First-principles data

| crystal | symmetry | method | result |
|---|---|---|---|
| Al1 Co5 Ir4 Pt2 | I4/mmm, No. 139 | PET-OMat-S (machine-learned potential) | cell volume (24 atoms) 314.2 Å³ |
| Ba1 Sr1 | Pm-3m, No. 221 | LDA | cell volume 102.6 Å³; number of formula units Z 1; volume per atom 51.32 Å³ |
| As1 Ga1 | - | PBE+D3(BJ) | cell volume (8 atoms) 183.1 Å³ |
| Ca2 Mg1 S1 Te2 | Immm, No. 71 | BEEF-vdW | cell volume 342.4 Å³; number of formula units Z 2 |
| rock-salt InSb | Fm-3m, No. 225 | r²SCAN | cell volume 225.7 Å³; number of atoms in the cell 8 |
| Cl2 S1 Sr2 | P-3m1, No. 164 | HSE06+D3 | cell volume 137.2 Å³; number of formula units Z 1 |
| A15 Nb3Ga | - | r²SCAN | cell volume (8 atoms) 137.4 Å³ |
| Y2HfN3 | P-3m1 | r²SCAN | cell volume 483.8 Å³; number of atoms in the cell 36; volume per atom 13.44 Å³ |
| Mo1 N6 Nb5 | Amm2, No. 38 | PET-OMAD-S (machine-learned potential) | cell volume 248.0 Å³; number of atoms in the cell 24 |
| As1 Cu3 Mn1 Ru1 | P4/nmm, No. 129 | r²SCAN | cell volume (12 atoms) 167.4 Å³ |
| Zr2Cu | I4/mcm | PBEsol | cell volume 219.7 Å³; number of formula units Z 4 |
| Pb4SnSeTe4 | R3m | PET-OMAD-S (machine-learned potential) | cell volume (hexagonal axes, 30 atoms) 957.5 Å³ |